DFT results

## CuNiGaAl [P4mm]
r2SCAN results
cell volume: 49.48 Å³
number of atoms in the cell: 4
volume per atom: 12.37 Å³

## La2GaO2 [I4/mmm]
MACE-MPA-0 (machine-learned potential) results
cell volume (Z = 2): 227.2 Å³

## AcTlSe2 [R-3m]
r2SCAN results
cell volume (hexagonal axes, Z = 3): 415.1 Å³

## osmium disulfide [Pnnm]
r2SCAN results
cell volume: 93.24 Å³
number of atoms in the cell: 6
volume per atom: 15.54 Å³

## TaNiAgAl [F-43m]
PBEsol results
cell volume (16 atoms): 234.0 Å³

## zircon-type lutetium orthovanadate [I41/amd]
AM05 results
cell volume: 307.5 Å³
number of atoms in the cell: 24

## B20 ruthenium monosilicide
r2SCAN results
cell volume (Z = 4): 104.4 Å³

## ordered ReI1.5Cl2.5 [P2/c]
r²SCAN+rVV10 results
cell volume: 573.0 Å³
number of atoms in the cell: 20